RbZn3GaS5 [P2221], P_S center by the study of a defect (r²SCAN, against HSE06's band edges, with one trapped carrier's self-interaction removed) => acceptor-related photoluminescence band maximum ħω_max 1.42 eV, ΔEf of the defect at midgap under optimal growth conditions for its formation 0.32 eV